RbKTl2Cu4Te4 (C2/m, no. 12) by DFT-r2SCAN => cell volume (24 atoms) 693.1 Å³